Calculated properties

When Pt4PdS8 [R-3m, #166] (T = 300 K) is calculated with DFT (r2SCAN) (remark: metallic, and in good metals electrons carry most of the heat; the lattice part leaves out scattering by electrons, so may be too high), the intragrain lattice thermal conductivity along a for a grain size of 100 nm is 2.8 W/mK, the lattice thermal conductivity along the b axis within a single 100 nm grain is 2.8 W/mK and the lattice contribution to the thermal conductivity along c within one grain of size 100 nm is 0.57 W/mK.
When GeAsSe [C2/m, #12] (T = 600 K) is calculated with r²SCAN+rVV10, the intragrain lattice thermal conductivity along a for a grain size of 100 nm is 0.55 W/mK, the lattice thermal conductivity along the b axis within a single 100 nm grain is 5.8 W/mK and the lattice contribution to the thermal conductivity along c within one grain of size 100 nm is 1.8 W/mK.
We ran DFT (r2SCAN) on GaAg2BS4 [I-4, #82] (T = 300 K) and found that its intragrain lattice thermal conductivity along a for a grain size of 100 nm is 0.90 W/mK, its lattice thermal conductivity along the b axis within a single 100 nm grain is 0.90 W/mK and its lattice contribution to the thermal conductivity along c within one grain of size 100 nm is 0.68 W/mK.
When ErSeI [Pmmn] (at 600 K) is calculated with r²SCAN+rVV10, the intragrain lattice thermal conductivity along a for a grain size of 100 nm is 1.5 W/mK, the lattice thermal conductivity along the b axis within a single 100 nm grain is 1.4 W/mK and the lattice contribution to the thermal conductivity along c within one grain of size 100 nm is 0.24 W/mK.